Calculated properties

Y$_4$Au$_9$Al$_{13}$ [No. 187]
functional: DFT-r2SCAN
density of electronic states at ε$_F$: 0.35 per eV per atom

melilite-type Sr$_2$CoGe$_2$O$_7$
functional: r2SCAN+U shifted to the HSE06 gap
refractive index in the long-wavelength limit: 1.74
high-frequency dielectric constant: 3.04
index of refraction at 589 nm: 1.77
double refraction at long wavelengths: 0.033
optical birefringence at 589 nm: 0.032
Abbe number: 41

glassy 30SiO$_2$–11ZrO$_2$–59TeO$_2$ (mol%)
functional: r2SCAN+rVV10
remark: a learned potential made the glass
mass density: 4.675 g/cc
modulus of elasticity in tension: 56.427 GPa
average cation coordination number: 4.274
average nearest-neighbor bond length: 1.888 Å
energy of formation: -1.913 eV/atom

YSc$_2$MgN [No. 123]
functional: DFT-r2SCAN
principal component of the electric field gradient at the yttrium site: -9.95 ×10²¹ V/m²
EFG asymmetry parameter η at the Y site: 0.00
principal component of the electric field gradient at the scandium site: -6.54 ×10²¹ V/m²
EFG asymmetry parameter η at the Sc site: 0.03
size of the Sc NMR quadrupolar coupling C$_Q$: 34.8 MHz
max. NQR freq. (Sc): 7.46 MHz

BaZn2P2 [P-3m1]
functional: DFT-r2SCAN
mean net atomic charge of Ba from Bader analysis: 1.32 e
mean net atomic charge of Zn from Bader analysis: 0.62 e
mean net atomic charge of P from Bader analysis: -1.28 e

Rb$_3$VTe$_3$Se [No. 160]
functional: r2SCAN+rVV10
convex hull distance ΔE$_{hull}$: 70 meV/atom
cohesion energy: 3.18 eV/atom
ρ: 4.08 g/cc
formation energy E$_f$ calculated with spin–orbit coupling (SOC): -0.967 eV/atom

Ir$_2$NiSn [No. 123]
functional: DFT-PBEsol
lowest zone-center optical phonon frequency (negative if imaginary): 91.40 1/cm

Cd$_2$AlNS$_2$ [No. 36], constrained to the Zn$_2$AlNS$_2$ lattice
functional: DFT-PBEsol
computed minimum direct energy gap: 2.005 eV